First-principles data

At the r2SCAN meta-GGA level, CaNiSnN2 in C2/m shows a total spin moment of 0.00 μB/formula unit.

According to r2SCAN+rVV10, Fr2KScBr6 in Fm-3m has a total magnetic moment per formula unit of 0.00 μ_B.